Calculated properties

formula & symmetry & theory & density of states at the Fermi energy [per eV per atom] \\
\hline
Sr$_3$BiTe$_4$ & I4/mmm & r²SCAN+rVV10 & 0.10 \\
RbRhIrSb$_2$ & I$\bar{4}$m2 & r²SCAN+rVV10 & 0.30 \\
CuPS3 & R-3 & r²SCAN+rVV10 & 0.36 \\
U2Co2In & P4/mbm & r²SCAN & 1.20 \\
Mg$_4$NiPt$_{15}$ & P4/mmm & r²SCAN & 0.90 \\
Mg$_4$Pd$_2$Ga$_5$ & P2/m & r²SCAN & 0.32 \\
EuV$_2$O$_6$ & C2/m & r²SCAN & 0.30 \\
YCu$_8$Ag$_3$ & R3m & r²SCAN & 0.37 \\